Task: estimate the AM05 result for Al substituting for Hg (site 3 of 3) in MgCd4Hg3S8 (space group P3m1) (1 in 9) (remark: doubtful).
Answer: net spin moment of the cell 0.000 μB and largest spin moment on one atom 0.000 μB

Q: What does HSE06 give for orthorhombic Cu5Pd(100) surface (space group Cmmm) (5.5 Å film) (remark: doubtful: it includes the strain energy of another functional's geometry)?
A: The surface energy is 1.4 J/m².

Q: What does LDA give for a (001) thin film of GaInCa3 (about 8 Å thick ({110} on the underlying tetragonal axes))?
A: The density of states within about 0.2 eV of the Fermi level is 0.814 states/eV per atom.

Task: estimate the r2SCAN result for tetragonal Zn4Au2Ca (space group P4_2/mnm).
Answer: quadrupole coupling size (Zn) 12.6 MHz and highest NQR line (Zn) 3.75 MHz

Task: estimate the r2SCAN result for NiRuIr (space group Imm2).
Answer: computed band gap 0.0 eV

Task: estimate the r2SCAN result for ZnGa12Al6 (space group R-3).
Answer: interband ε2 (0.5 eV) 329, interband ε2 (0.75 eV) 190, interband ε2 (1 eV) 119, interband ε2 (1.25 eV) 77, interband ε2 (1.5 eV) 48 and interband ε2 (2 eV) 22

Q: What does r²SCAN+rVV10 give for TiN (100) (Fm-3m) on top of CaF2 (110) (Fm-3m) (remark: this method failed a lab check: work of separation)?
A: The work of separation is 0.744 J/m².

In the lab, ZrGe (Pnma) shows a resistivity of 61.8 μΩ cm (298 K).
Q: What does r2SCAN give for ZrGe (space group Fm-3m)?
A: The phonon-limited resistivity at 300 K is 28 μΩ cm.